According to DFT-PBE, CaCoSO [Cmcm] (remark: another spin order may be lower) has a total spin moment per formula unit of 2.68 μB.
At the DFT-r2SCAN level, cubic AlMgY [F-43m] shows a total spin moment per formula unit of 0.00 μB.